r2SCAN+rVV10 predicts that GaHSSi2 in R3m, no. 160 has an electron effective mass of 0.26 electron masses.
DFT (r2SCAN) predicts that La3N6Ti2 in I4/mmm, no. 139 has a density of 6.19 g/cm³, an energy above competing phases of -62 meV/atom, a cohesive energy of 6.17 eV/atom and a states at Fermi level of 0.24 per eV per atom.
r2SCAN+rVV10 predicts that Ag2BiCsS3 in P2_1/c, no. 14 has a nearest neighbours (Ag–S) of 2.39 Å, a nearest neighbours (Bi–S) of 2.74 Å and a nearest neighbours (Cs–S) of 3.51 Å.
SCAN predicts that Al2GaTi in I4/mmm, no. 139 has a volume of 15.6 Å³ per atom.
DFT (r2SCAN) gives Th2N2Te in I4/mmm a density of 9.28 g/cm³, an energy above competing phases of -368 meV/atom and a cohesive energy of 6.83 eV/atom. In experiments on Th2N2Te (I4/mmm), the density is 9.44 g/cm³ (U2N2Sb type, X-ray density, X-ray diffraction).
DFT (r2SCAN) predicts that MgHf2 in I4/mmm has a mean interband ε2 from 800 to 2500 nm of 35.
DFT (r2SCAN) gives lithium scandate (LiScO2) in I4_1/amd, no. 141 a rms displacement along one axis at 0 K (Li) of 0.097 Å, a rms displacement along one axis at 0 K (Sc) of 0.039 Å and a rms displacement along one axis at 0 K (O) of 0.055 Å.
r2SCAN+rVV10 predicts that amorphous As15Se51Te34 (remark: a learned potential made the glass) has a static dielectric constant of 19.6.
DFT (r2SCAN) gives Al3Ni5 in Cmmm, no. 65 (remark: metallic, and in good metals electrons carry most of the heat) an electronic thermal conductivity by Wiedemann Franz at 300 K of 59 W/(m K), a bulk over shear modulus of 2.19, a longitudinal sound speed of 6.64 km/s, a transverse sound speed of 3.54 km/s, a mean sound speed of 3.95 km/s, a Debye temperature of 524 K and a minimum lattice thermal conductivity of 1.5 W/(m K).
DFT (r2SCAN) gives a (110)-oriented surface of calcium fluoride (CaF2) in P4_2/mnm, no. 136 a surface energy of 0.55 J/m². In the lab, CaF2 (Fm-3m) shows a surface energy of 0.45 J/m² (experimental).
r2SCAN+rVV10 gives cubic NbC(100) on orthorhombic SrCaSi(100) (remark: this method failed a lab check: work of separation) a work of separation of 0.87 J/m².
DFT (r2SCAN) gives ScPdCuGa in F-43m (remark: metallic, and in good metals electrons carry most of the heat) a bulk over shear modulus of 4.69, a longitudinal sound speed of 4.62 km/s, a transverse sound speed of 1.88 km/s, a mean sound speed of 2.13 km/s, a Debye temperature of 256 K and a minimum lattice thermal conductivity of 0.76 W/(m K).
DFT (LDA) predicts that rutile ZnF2 in P42/mnm has a lattice constant a of 4.630 Å and a lattice constant c of 3.088 Å. Experiment gives ZnF2 (P42/mnm) a = 4.72, c = 3.14 Å (rutile).
hybrid DFT (HSE06) predicts that a copper monovacancy (V_Cu) in CuSScSe2Sr in Cmcm, no. 63 has a transition level above valence band (0/-1) of 0.02 eV and a transition level below conduction band (0/-1) of 1.59 eV.
DFT (r2SCAN) predicts that MgNi2RuC in P4/mmm has a wavelength (dip in reflectance) of 390 nm and a reflectance (dip in reflectance) of 35 %.
DFT (PBEsol) predicts that Cl6CsFeMn in P312, no. 149 (remark: not the ground state) has a volume of 29.5 Å³ per atom.
DFT (r2SCAN) predicts that the (110) surface of Sc3RhC4 in C2/m (ending in C over Sc, C and Sc) has an outer atoms move out from slab middle (C) of -0.35 Å.
DFT (r2SCAN) predicts that Au6Ca2Sn3 in P-62m, no. 189 has a mean Bader charge (Ca) of 1.48 e, a mean Bader charge (Au) of -0.67 e and a mean Bader charge (Sn) of 0.36 e.
strained cells' levels (r2SCAN, without spin-orbit coupling) predicts that magnesium cyanamide (MgCN2) in R-3m, no. 166 (temperature: 900, bands: hse06, carriers: holes, doping: 19) has a holes' deformation potential of 2.2 eV.
SCAN predicts that CGaW2 in P6_3/mmc, no. 194 (fixed Cr2GaC cell) has a density of states within about 0.2 eV of the Fermi level of 0.416 states/eV per atom.
hybrid DFT (HSE06) gives AmB2O6Ra2 in C2/m, no. 12 a calculated band gap of 0.75 eV.
optPBE-vdW gives Co2FeMnSi2 in P2_1/c, no. 14 ((2,2) superlattice) a magnetic moment of 0.92 μB per atom.
r2SCAN+rVV10 gives Bi2CaO4 in C2/m, no. 12 a field gradient Vzz (Ca) of 4.83 ×10²¹ V/m², a field gradient's asymmetry (Ca) of 0.74, a quadrupole coupling size (Ca) of 4.76 MHz, a highest NQR line (Ca) of 0.960 MHz, a field gradient Vzz (Bi) of -55.0 ×10²¹ V/m² and a field gradient's asymmetry (Bi) of 0.31.
DFT (r2SCAN) gives NbSiTi2 in P4/mmm, no. 123 a resistivity times mean free path along worst axis of 12.2 ×10⁻¹⁶ Ω m².